formula, space group, theory, remark, result
Au1 Fe1 Pd3, #63, r2SCAN, another spin order may be lower, total magnetic moment 4.20 μB/formula unit
Eu2 Ir1 Pd3 Si4, #21, PBE+U, -, total magnetic moment 0.00 μB/formula unit
Al3 As4 Ga1, #156, r2SCAN, -, total spin moment 0.00 μB/formula unit
In1 Pb2 Rh3, #191, r2SCAN+rVV10, -, net magnetic moment 0.00 μB/formula unit
Ba7 Nb4 O24 Sr1 V4, #121, HSE06, -, magnetic moment per formula unit 0.00 μB
Nb1 P1 Rh5, #123, r2SCAN, -, total magnetic moment per formula unit 0.00 μB
β-Ge3N4, P63/m, r2SCAN, -, net magnetic moment 0.00 μB/formula unit
Ba3 F10 Sr2, #166, PBEsol, -, magnetic moment 0.00 μB per formula unit
Ga1 Ir2 Mn1, #123, PBEsol, other calculations of this phase find no net moment, net magnetic moment 4.01 μB/formula unit
ferberite (iron tungstate), #13, HSE06+D3, D3 may have made this false; in its own antiferromagnetic order, total magnetic moment 0.00 μB per formula unit
Ba1 Bi2 Mn1 Nb1, #119, PBE, another spin order may be lower, total magnetic moment 2.04 μB/formula unit
Br2 Mn1 P2 V1, #6, PBEsol, another spin order may be lower, net magnetic moment 2.19 μB per formula unit
La1 Mn2 Ni3, #191, revPBE, -, total spin moment per formula unit 7.68 μB
Te1 Zn1 Zr1, #129, r2SCAN+D4, the magnetic order is undecided, total magnetic moment 0.38 μB per formula unit
Mn3 O14 P4 Sr1, #14, r2SCAN+U, -, total spin moment 5.00 μB/formula unit
O11 S2 V2, #155, r2SCAN+rVV10, -, magnetic moment 0.00 μB per formula unit